{"formula": "Sr2PtGa", "sg": "R3m", "xc": "r2SCAN+rVV10", "ε″ (interband, 0.5 eV)": 46, "ε″ (interband, 0.75 eV)": 24, "ε″ (interband, 1 eV)": 13, "ε″ (interband, 1.25 eV)": 10, "ε″ (interband, 1.5 eV)": 11, "ε″ (interband, 2 eV)": 6.3}
{"formula": "V4AuSiC2", "sg": "P-6m2", "xc": "r2SCAN", "ε″ (interband, 0.5 eV)": 51, "ε″ (interband, 0.75 eV)": 42, "ε″ (interband, 1 eV)": 49, "ε″ (interband, 1.25 eV)": 46, "ε″ (interband, 1.5 eV)": 33, "ε″ (interband, 2 eV)": 20}
{"formula": "Ba2Pd6SbAs", "sg": "R-3m", "xc": "r2SCAN", "ε″ (interband, 3 eV)": 8.6, "ε″ (interband, 5 eV)": 4.9}
{"formula": "Mg2Ni2RhZn5", "sg": "P4/mbm", "xc": "r2SCAN", "ε″ (interband, 3 eV)": 18, "ε″ (interband, 5 eV)": 6.5}
{"formula": "BaMgRuP", "sg": "P4/nmm", "xc": "r2SCAN+rVV10", "ε″ (interband, 3 eV)": 9.5, "ε″ (interband, 5 eV)": 5.0}
{"formula": "Y2Au4Zn3", "sg": "Cmce", "xc": "r2SCAN", "ε″ (interband, 3 eV)": 8.0, "ε″ (interband, 5 eV)": 7.1}
{"formula": "Ca2Lu2Sn2O", "sg": "I4/mmm", "xc": "r2SCAN", "ε″ (interband, 3 eV)": 9.9, "ε″ (interband, 5 eV)": 6.4}
{"formula": "PdAlO2", "sg": "R-3m", "xc": "r2SCAN", "ε″ (interband, 0.5 eV)": 0.30, "ε″ (interband, 0.75 eV)": 4.4, "ε″ (interband, 1 eV)": 5.3, "ε″ (interband, 1.25 eV)": 4.3, "ε″ (interband, 1.5 eV)": 3.4, "ε″ (interband, 2 eV)": 3.0}
{"formula": "Y6In5Sn", "sg": "Immm", "xc": "r2SCAN", "ε″ (interband, 3 eV)": 11, "ε″ (interband, 5 eV)": 5.8}
{"formula": "Hf6Rh5Ir", "sg": "Immm", "xc": "r2SCAN", "ε″ (interband, 3 eV)": 8.7, "ε″ (interband, 5 eV)": 13}
{"formula": "Li6PaO6", "sg": "R-3m", "xc": "r2SCAN", "ε″ (interband, 3 eV)": 1.3, "ε″ (interband, 5 eV)": 0.42}
{"formula": "Li3ErSb2", "sg": "P-3m1", "xc": "r2SCAN", "ε″ (interband, 0.5 eV)": 0.06, "ε″ (interband, 0.75 eV)": 0.01, "ε″ (interband, 1 eV)": 0.00, "ε″ (interband, 1.25 eV)": 2.2, "ε″ (interband, 1.5 eV)": 5.8, "ε″ (interband, 2 eV)": 16}
{"formula": "Ti4Mo5", "sg": "C2/m", "xc": "r2SCAN", "ε″ (interband, 3 eV)": 22, "ε″ (interband, 5 eV)": 13}
{"formula": "Ba4N12Te", "sg": "R-3", "xc": "r2SCAN", "ε″ (interband, 3 eV)": 1.3, "ε″ (interband, 5 eV)": 2.6}
{"formula": "MgAg2Ga2", "sg": "R-3m", "xc": "r2SCAN", "ε″ (interband, 0.5 eV)": 45, "ε″ (interband, 0.75 eV)": 37, "ε″ (interband, 1 eV)": 25, "ε″ (interband, 1.25 eV)": 31, "ε″ (interband, 1.5 eV)": 32, "ε″ (interband, 2 eV)": 26}
{"formula": "ordered Sr0.5Ca0.5Sn3", "sg": "R-3m", "xc": "r2SCAN", "ε″ (interband, 0.5 eV)": 82, "ε″ (interband, 0.75 eV)": 68, "ε″ (interband, 1 eV)": 69, "ε″ (interband, 1.25 eV)": 59, "ε″ (interband, 1.5 eV)": 46, "ε″ (interband, 2 eV)": 28}
{"formula": "Hf7Bi", "sg": "I4/mmm", "xc": "r2SCAN", "ε″ (interband, 0.5 eV)": 63, "ε″ (interband, 0.75 eV)": 54, "ε″ (interband, 1 eV)": 44, "ε″ (interband, 1.25 eV)": 37, "ε″ (interband, 1.5 eV)": 28, "ε″ (interband, 2 eV)": 18}
{"formula": "La3YAl8", "sg": "R3m", "xc": "r2SCAN", "ε″ (interband, 3 eV)": 16, "ε″ (interband, 5 eV)": 7.2}
{"formula": "TaRu", "sg": "Pmma", "xc": "r2SCAN", "ε″ (interband, 0.5 eV)": 48, "ε″ (interband, 0.75 eV)": 41, "ε″ (interband, 1 eV)": 31, "ε″ (interband, 1.25 eV)": 38, "ε″ (interband, 1.5 eV)": 33, "ε″ (interband, 2 eV)": 28}
{"formula": "CaPdGa4", "sg": "Pmma", "xc": "r2SCAN", "ε″ (interband, 3 eV)": 14, "ε″ (interband, 5 eV)": 6.1}
{"formula": "Mg4Pt2GaSi", "sg": "P-6m2", "xc": "r2SCAN", "ε″ (interband, 3 eV)": 12, "ε″ (interband, 5 eV)": 7.7}
{"formula": "Zr8Ge2C3N3", "sg": "P-3m1", "xc": "r2SCAN", "ε″ (interband, 3 eV)": 10, "ε″ (interband, 5 eV)": 7.6}
{"formula": "ScZr2Ru5B2", "sg": "P4/mbm", "xc": "r2SCAN", "ε″ (interband, 0.5 eV)": 83, "ε″ (interband, 0.75 eV)": 60, "ε″ (interband, 1 eV)": 32, "ε″ (interband, 1.25 eV)": 26, "ε″ (interband, 1.5 eV)": 19, "ε″ (interband, 2 eV)": 17}
{"formula": "NbV3C2P2", "sg": "P3m1", "xc": "r2SCAN", "ε″ (interband, 3 eV)": 13, "ε″ (interband, 5 eV)": 12}